HSE06 hybrid DFT predicts that MgZn6V12O24 [P1] has a largest absolute integrated magnetization in any V atomic sphere of 2.06 Bohr magnetons. HSE06 hybrid DFT predicts that CaNb(PO4)2 [C2/m] has a largest absolute integrated magnetization in any Nb atomic sphere of 0.47 Bohr magnetons. HSE06 hybrid DFT predicts that monoclinic Mn₂V₄O₉ (manganese vanadium oxide) [C2/c] has a largest absolute integrated magnetization in any Mn atomic sphere of 4.04 Bohr magnetons and a largest absolute integrated magnetization in any V atomic sphere of 1.38 Bohr magnetons. HSE06 hybrid DFT gives triclinic Y₆CoI₁₀ (yttrium cobalt iodide) [P-1] a largest absolute integrated magnetization in any Co atomic sphere of 1.36 Bohr magnetons and a largest absolute integrated magnetization in any Y atomic sphere of 0.13 Bohr magnetons.